When MoS<sub>3</sub>SeW in P3m1 is calculated with r2SCAN+rVV10, the VB1–VB2 splitting is 0.10 eV.
When AlIrMgTi in F-43m is calculated with DFT-r2SCAN, the VB1–VB2 splitting is 0.00 eV.
When AgAlSiTe<sub>4</sub> in I-4 is calculated with r2SCAN+rVV10, the VB1–VB2 splitting is 0.00 eV.
We ran r2SCAN+rVV10 on Br<sub>3</sub>Cl<sub>3</sub>NbRb in R3m and found that its VB1–VB2 splitting is 0.00 eV.
When BeBr<sub>4</sub>InNa in P2<sub>1</sub>/m is calculated with r2SCAN+rVV10, the VB1–VB2 splitting is 0.00 eV.
We ran r2SCAN+rVV10 on C<sub>7</sub>H<sub>15</sub>N<sub>3</sub>O<sub>6</sub> in P1 and found that its VB1–VB2 splitting is 0.11 eV.
We ran DFT-r2SCAN on CuLuO<sub>2</sub> in P6<sub>3</sub>/mmc and found that its VB1–VB2 splitting is 0.00 eV.
When ZrSb4O12 in I4/mmm is calculated with DFT-r2SCAN, the VB1–VB2 splitting is 0.09 eV.
We ran r2SCAN+rVV10 on CaLa2Se4 in Fd-3m and found that its VB1–VB2 splitting is 0.00 eV.
When As<sub>2</sub>Be<sub>3</sub>O<sub>8</sub> in C2/c is calculated with DFT-r2SCAN, the VB1–VB2 splitting is 0.00 eV.
We ran r2SCAN+rVV10 on Br<sub>6</sub>In<sub>2</sub>NaTl<sub>3</sub> in C2/m and found that its VB1–VB2 splitting is 0.20 eV.
When Br<sub>6</sub>TaTe<sub>2</sub> in P-1 is calculated with r2SCAN+rVV10, the VB1–VB2 splitting is 0.14 eV.
We ran r2SCAN+rVV10 on K6MoP4 in P63mc and found that its VB1–VB2 splitting is 0.00 eV.
When C<sub>15</sub>H<sub>16</sub>N<sub>2</sub>O<sub>3</sub> in P-1 is calculated with r2SCAN+rVV10, the VB1–VB2 splitting is 0.31 eV.
We ran r2SCAN+rVV10 on Na<sub>3</sub>PmSe<sub>6</sub>Tb<sub>2</sub> in C2/m and found that its VB1–VB2 splitting is 0.00 eV.
When B<sub>6</sub>GaO<sub>18</sub>Sr<sub>6</sub>Y in R-3 is calculated with DFT-r2SCAN, the VB1–VB2 splitting is 0.00 eV.
We ran r2SCAN+rVV10 on AgK<sub>3</sub>Se<sub>2</sub> in R-3c and found that its VB1–VB2 splitting is 0.00 eV.
We ran DFT-r2SCAN on O<sub>6</sub>UY<sub>2</sub> in Immm and found that its VB1–VB2 splitting is 0.46 eV.
We ran DFT-r2SCAN on F<sub>2</sub>O<sub>4</sub>Pb<sub>2</sub>Se in C2/c and found that its VB1–VB2 splitting is 0.60 eV.
We ran DFT-r2SCAN on AlB<sub>3</sub>F<sub>2</sub>O<sub>6</sub>Sr in P2<sub>1</sub>/c and found that its VB1–VB2 splitting is 0.00 eV.
When AcOSbSe<sub>2</sub> in P4/nmm is calculated with r2SCAN+rVV10, the VB1–VB2 splitting is 0.00 eV.
We ran r2SCAN+rVV10 on Bi<sub>2</sub>GaLiRb<sub>2</sub> in Ibam and found that its VB1–VB2 splitting is 0.11 eV.
When KLi6SbO6 in R-3m is calculated with DFT-r2SCAN, the VB1–VB2 splitting is 0.36 eV.
When Br<sub>6</sub>MgRb<sub>2</sub>Sr in P2<sub>1</sub>/c is calculated with r2SCAN+rVV10, the VB1–VB2 splitting is 0.00 eV.